Simulation summary

* ZnCd2S2Se (P3m1): RPBE unit cell volume 157.3 Å³, number of atoms in the cell 6
* MgCd3S3Se (Pmmm): HSE06 hybrid DFT unit cell volume 163.0 Å³, number of atoms in the cell 8
* beta-NaFeO2-type MgSiN2: DFT-LDA unit cell volume 166.9 Å³, number of atoms in the cell 16, volume per atom 10.43 Å³
* In3AlP2As2 (P3m1): HSE06 hybrid DFT unit cell volume 205.1 Å³, number of atoms in the cell 8, volume per atom 25.64 Å³